r2SCAN+rVV10 shifted to the HSE06 gap gives Ca(BC4N4)2·3H2O (P-1) a refractive index for 589 nm light polarised at an angle of 40° to the a-axis of 1.55, a principal refractive index at 589 nm (axis inclined 39° to c) of 1.58 and a refractive index at 589 nm nearly normal to the ac plane of 1.58.